DFT results

At the r2SCAN level, Ca2NiRh2 (Immm) shows a C$_{11}$ of 160 GPa, a C$_{12}$ of 102 GPa, a C$_{13}$ of 32.4 GPa, a C$_{22}$ of 192 GPa, a C$_{23}$ of 48.5 GPa and a C$_{33}$ of 131 GPa.

At the r2SCAN level, LaYNi4Sn2 (P-6m2) shows a C$_{11}$ of 181 GPa, a C$_{12}$ of 89.1 GPa, a C$_{13}$ of 51.7 GPa, a C$_{33}$ of 78.2 GPa and a C$_{44}$ of 34.2 GPa.

At the r2SCAN level, L12 Cu$_{3}$Al shows a C$_{11}$ of 167 GPa, a C$_{12}$ of 144 GPa and a C$_{44}$ of 101 GPa.

At the r2SCAN+rVV10 level, YTeI (Pmmn) shows a C$_{11}$ of 54.3 GPa, a C$_{12}$ of 10.9 GPa, a C$_{13}$ of 8.5 GPa, a C$_{22}$ of 95.6 GPa, a C$_{23}$ of 7.7 GPa and a C$_{33}$ of 22.6 GPa.

According to r2SCAN+rVV10, MnCrTe$_{4}$ (P2/m) has a C$_{11}$ of 40.1 GPa, a C$_{12}$ of 27.1 GPa, a C$_{13}$ of 27.9 GPa, a C$_{22}$ of 74.0 GPa, a C$_{23}$ of 23.5 GPa and a C$_{33}$ of 74.1 GPa.

At the r2SCAN level, FeRu$_{3}$Ga$_{2}$ (P4/mmm) shows a C$_{11}$ of 331 GPa, a C$_{12}$ of 174 GPa, a C$_{13}$ of 180 GPa, a C$_{33}$ of 339 GPa, a C$_{44}$ of 138 GPa and a C$_{66}$ of 140 GPa.

According to r2SCAN+rVV10, MnSbSe2I (C2/m) has a C$_{11}$ of 57.1 GPa, a C$_{12}$ of 29.9 GPa, a C$_{13}$ of 16.2 GPa, a C$_{22}$ of 83.7 GPa, a C$_{23}$ of 23.0 GPa and a C$_{33}$ of 53.9 GPa.

At the r2SCAN level, Ba$_{4}$Pt$_{3}$Cu (Pmm2) shows a C$_{44}$ of 18.5 GPa, a C$_{55}$ of 16.0 GPa and a C$_{66}$ of 20.5 GPa.

At the r2SCAN level, Mg3MoN4 (Pmn21) shows a C$_{11}$ of 224 GPa, a C$_{12}$ of 102 GPa, a C$_{13}$ of 92.4 GPa, a C$_{22}$ of 222 GPa, a C$_{23}$ of 91.8 GPa and a C$_{33}$ of 157 GPa.

At the r2SCAN+rVV10 level, La4P3Se (Cmmm) shows a C$_{11}$ of 137 GPa, a C$_{12}$ of 26.6 GPa, a C$_{13}$ of 71.6 GPa, a C$_{22}$ of 183 GPa, a C$_{23}$ of 26.6 GPa and a C$_{33}$ of 138 GPa.

At the r2SCAN level, LiHoSe$_{2}$ (R-3m) shows a C$_{11}$ of 104 GPa, a C$_{12}$ of 27.6 GPa, a C$_{13}$ of 20.4 GPa, a C$_{33}$ of 70.9 GPa, a C$_{44}$ of 19.5 GPa and a C$_{14}$ of -3.1 GPa.

According to r2SCAN, SrZrGeO$_{5}$ (C2/c) has a C$_{11}$ of 164 GPa, a C$_{12}$ of 66.0 GPa, a C$_{13}$ of 54.4 GPa, a C$_{22}$ of 263 GPa, a C$_{23}$ of 79.3 GPa and a C$_{33}$ of 186 GPa.

At the r2SCAN level, LaY$_{2}$Pd$_{2}$ (P4/mbm) (remark: elastically unstable) shows a C$_{11}$ of 56.0 GPa, a C$_{12}$ of 98.8 GPa, a C$_{13}$ of 58.8 GPa, a C$_{33}$ of 75.1 GPa, a C$_{44}$ of 19.0 GPa and a C$_{66}$ of 6.5 GPa.

At the r2SCAN level, Sr$_{3}$La$_{4}$O$_{9}$ (Cc) shows a C$_{44}$ of 51.4 GPa, a C$_{55}$ of 43.1 GPa, a C$_{66}$ of 38.8 GPa, a C$_{15}$ of -2.7 GPa, a C$_{25}$ of -3.1 GPa and a C$_{35}$ of 1.7 GPa.

According to r2SCAN, Ba5In (C2/m) has a C$_{44}$ of 8.3 GPa, a C$_{55}$ of 6.4 GPa, a C$_{66}$ of 8.7 GPa, a C$_{15}$ of -1.0 GPa, a C$_{25}$ of -1.5 GPa and a C$_{35}$ of 2.0 GPa.

At the r2SCAN level, Sc$_{3}$Hf$_{2}$N$_{4}$ (C2/m) shows a C$_{11}$ of 343 GPa, a C$_{12}$ of 101 GPa, a C$_{13}$ of 116 GPa, a C$_{22}$ of 363 GPa, a C$_{23}$ of 85.5 GPa and a C$_{33}$ of 411 GPa.

At the r2SCAN level, Na3AlH6 (P21/c) shows a C$_{11}$ of 62.8 GPa, a C$_{12}$ of 19.1 GPa, a C$_{13}$ of 19.0 GPa, a C$_{22}$ of 63.2 GPa, a C$_{23}$ of 18.5 GPa and a C$_{33}$ of 59.5 GPa.

According to r2SCAN, SrSc$_{2}$Si$_{3}$O$_{10}$ (P2$_{1}$/m) has a C$_{44}$ of 50.3 GPa, a C$_{55}$ of 68.2 GPa, a C$_{66}$ of 58.5 GPa, a C$_{15}$ of -13.5 GPa, a C$_{25}$ of 11.5 GPa and a C$_{35}$ of -16.2 GPa.

At the r2SCAN level, NiCr$_{5}$S$_{8}$ (P2/m) shows a C$_{44}$ of 45.5 GPa, a C$_{55}$ of 53.5 GPa, a C$_{66}$ of 56.5 GPa, a C$_{15}$ of 4.9 GPa, a C$_{25}$ of -11.7 GPa and a C$_{35}$ of -8.2 GPa.

At the r2SCAN+rVV10 level, chlorobenzoic acid (P-1) shows a C$_{24}$ of 6.1 GPa, a C$_{25}$ of -2.5 GPa, a C$_{26}$ of -2.9 GPa, a C$_{34}$ of 9.0 GPa, a C$_{35}$ of -4.1 GPa and a C$_{36}$ of -7.5 GPa.

According to PBEsol+U, MgMnTi(PO4)3 (Cc) has a C$_{46}$ of -1.6 GPa.

According to r2SCAN, Fe$_{2}$B$_{7}$ (Pbam) has a C$_{11}$ of 680 GPa, a C$_{12}$ of 157 GPa, a C$_{13}$ of 153 GPa, a C$_{22}$ of 448 GPa, a C$_{23}$ of 117 GPa and a C$_{33}$ of 474 GPa.

According to r2SCAN+U, CuFe$_{2}$(PO$_{4}$)$_{3}$ (R-3c) has a C$_{11}$ of 237 GPa, a C$_{12}$ of 120 GPa, a C$_{13}$ of 83.5 GPa, a C$_{33}$ of 186 GPa, a C$_{44}$ of 29.5 GPa and a C$_{14}$ of 2.8 GPa.

According to r2SCAN, V$_{5}$Se$_{4}$ (C2/m) has a C$_{46}$ of 3.6 GPa.